Computed values

At the DFT-PBEsol level, TaSiC2 (R3m) shows a S_298.15 of 66.96 J/(mol K).

At the PET-OMAD-S (machine-learned potential) level, WMoRh2 (P4/mmm) shows a S_298.15 of 133.68 J/(mol K).